Simulation summary

VK2S3 (#2) / r2SCAN+rVV10 / E_f: -1.38 eV atom⁻¹
SrAg2Se2 (P-3m1) / HSE06 / computed E_g^dir: 1.50 eV / computed SOC-corrected band gap: 1.40 eV
PtCu2Li3O6 (#12) / r2SCAN / computed band gap: 0.00 eV
ZnHg3MgTe5 (#160), pressure: 4.5 GPa / r2SCAN+D3(BJ)-ATM / mean atomic volume: 30.5 Å³/atom
monoclinic Ga2O3, N_O-Zr_Ga / HSE06 (remark: N_O–Zr_Ga(+5) may not be converged; the host may rearrange around N_O–Zr_Ga(+5)) / metastable (5+/4+) defect level above the top of the valence band: 0.74 eV / metastable (5+/4+) defect level below the bottom of the conduction band: 3.44 eV
Ag3Pt (#166) / r2SCAN / computed SOC-corrected band gap: 0.00 eV
CdRb6Br8 (#225) / r2SCAN+rVV10 / computed E_g^dir: 3.96 eV
Zn6NbHf (#123) / r2SCAN / E_f: -0.20 eV atom⁻¹
PbPtS2O8 (#12) / r2SCAN / formation energy relative to the convex hull: 28 meV atom⁻¹ / cohesive energy of the solid: 4.35 eV atom⁻¹ / density: 5.61 g/cc / energy of formation including the spin-orbit interaction: -1.224 eV atom⁻¹
AuPt2CaO6 (#65) / r2SCAN / bare Drude plasma energy: 2.39 eV / smallest principal value of unscreened ħω_p: 1.20 eV / lowest-energy plasmon: 1.09 eV / width Δ(ħω) of the transparency band above the plasmon: 0.38 eV / opaque-surface solar absorptance α_sol: 72 % / luminous transmittance T_lum for a 10 nm thin film: 65 %
InIrSe3 (C2/m) / r2SCAN with spin–orbit coupling / band gap E_g including spin-orbit coupling (r2SCAN): 0.64 eV
SbOF3 (#71) / r2SCAN+rVV10 / O quadrupolar coupling constant C_Q (absolute value): 11.3 MHz / highest O NQR frequency: 3.36 MHz